Computed values

Q: What does r2SCAN+U give for Ti2V4O9 in P-3c1, #165?
A: The B0 is 209 GPa.

Q: What does r2SCAN give for NaPd2Ge2 in I4/mmm?
A: The unscreened Drude plasma frequency ħω_p is 5.47 eV, the lowest plasmon excitation energy is 15.10 eV, the −Re(ε)/Im(ε) at a wavelength of 633 nm is 0.62, the opaque-surface solar absorptance α_sol is 35 %, the luminous transmittance of a 10 nm thick film is 40 % and the hyperbolic window width is 0.00 eV.

Q: What does r2SCAN give for Sc3WC3 in Cmcm, #63?
A: The reflectivity at 450 nm is 36 %, the reflectivity at 550 nm is 40 %, the reflectivity at 633 nm is 42 % and the reflectivity at 650 nm is 43 %.

Q: What does DD-RSH-CAM give for W incorporated on the Y sublattice (WY) in YAG (Y3Al5O12)?
A: The zero-phonon energy for electron capture at a centre of charge +2 is 4.45 eV, the reorganisation energy λ for electron capture by a centre of charge +2 is 1.40 eV, the mean phonon energy ħω for electron capture at q = +2 is 74 meV, the lower-bound estimate of the Huang–Rhys parameter S for electron trapping in charge state +2 is 18.9, the configuration-coordinate crossing-point barrier for electron capture by the +2 charge state is 1.66 eV and the free-to-bound emission peak (radiative electron capture, initial q = +2) is 3.05 eV.